alpha-Pd₃Nb, single Nb ↔ Pd site swap, charge: 0
functional: r2SCAN
energy required to interchange two atoms on nearby lattice sites: 1.80 eV

SnMg₂GeN₄ (Pmn2₁, no. 31), single Ge ↔ Sn site swap, charge: 0
functional: r2SCAN
energy required to interchange two atoms on nearby lattice sites: 0.39 eV

silver chromium sulfide AgCr₂S₄ (Fd3̄m, no. 227), single Ag ↔ Cr site swap, charge: 0
functional: r2SCAN
energy required to interchange two atoms on nearby lattice sites: 1.44 eV

copper aluminum chromium telluride CuAlCr₄Te₈ (F4̄3m, no. 216), single Al ↔ Cu site swap, charge: 0
functional: r²SCAN+rVV10
energy required to interchange two atoms on nearby lattice sites: 0.65 eV

Sn₇GeO₁₆ (Immm, no. 71), single Ge ↔ Sn site swap, charge: 0
functional: r2SCAN
energy required to interchange two atoms on nearby lattice sites: -0.14 eV

Bi₂SiO₅ (bismuth metasilicate) (Cmc2₁, no. 36), single Bi ↔ Si site swap, charge: 0
functional: r2SCAN
energy required to interchange two atoms on nearby lattice sites: 2.32 eV

calcium copper iridium oxide Ca₃CuIrO₆ (C2/c, no. 15), single Ca ↔ Cu site swap, charge: 0
functional: r2SCAN
remark: ends as another defect, in which an exchanged atom lies far from the site that it was given
energy required to interchange two atoms on nearby lattice sites: 0.99 eV

YCu2O4 (C2/c), Cu and Y on each other's sites, charge: 0
functional: r2SCAN
energy required to interchange two atoms on nearby lattice sites: 3.36 eV

GaSiO₃ (P3̄1m, no. 162), single Ga ↔ Si site swap, charge: 0
functional: r2SCAN
energy required to interchange two atoms on nearby lattice sites: 2.28 eV

tetragonal CuSrO₂, single Cu ↔ Sr site swap, charge: 0
functional: r2SCAN
remark: ends as another defect, in which an exchanged atom lies far from the site that it was given
energy required to interchange two atoms on nearby lattice sites: 3.15 eV

W2SeS3 (Pm), S and Se on each other's sites, charge: 0
functional: r²SCAN+rVV10
energy required to interchange two atoms on nearby lattice sites: -0.03 eV

zirconium aluminum nitride Zr₃AlN (Cmcm, no. 63), single Al ↔ Zr site swap, charge: 0
functional: r2SCAN
energy required to interchange two atoms on nearby lattice sites: 3.31 eV

Li4Al3Ge3O12I (P-43n), Al and Ge on each other's sites, charge: 0
functional: r2SCAN
energy required to interchange two atoms on nearby lattice sites: 0.76 eV

ZrCaGeO₅ (P1̄, no. 2), single Ge ↔ Zr site swap, charge: 0
functional: r2SCAN
energy required to interchange two atoms on nearby lattice sites: 1.60 eV

europium zirconium sulfide Eu₅Zr₃S₁₂ (P6̄2m, no. 189), single Eu ↔ Zr site swap, charge: 0
functional: r2SCAN
energy required to interchange two atoms on nearby lattice sites: 1.44 eV

holmium ruthenium boride Ho₂RuB₆ (Pbam, no. 55), single B ↔ Ru site swap, charge: 0
functional: r2SCAN
energy required to interchange two atoms on nearby lattice sites: 4.48 eV

Bi2Se2S (R-3m), S and Se on each other's sites, charge: 0
functional: r²SCAN+rVV10
energy required to interchange two atoms on nearby lattice sites: 0.15 eV

silver bismuth selenide Ag₃BiSe₄ (C2/m, no. 12), single Ag ↔ Bi site swap, charge: 0
functional: r2SCAN
energy required to interchange two atoms on nearby lattice sites: 0.50 eV

calcium bismuth telluride Ca₃Bi₂Te₆ (R3̄m, no. 166), single Bi ↔ Ca site swap, charge: 0
functional: r²SCAN+rVV10
energy required to interchange two atoms on nearby lattice sites: 0.40 eV

SnSeS (P6₃mc, no. 186), single S ↔ Se site swap, charge: 0
functional: r²SCAN+rVV10
energy required to interchange two atoms on nearby lattice sites: -0.10 eV

cadmium zinc sulfide Cd₃ZnS₄ (P4̄3m, no. 215), single Cd ↔ Zn site swap, charge: 0
functional: r2SCAN
energy required to interchange two atoms on nearby lattice sites: -0.01 eV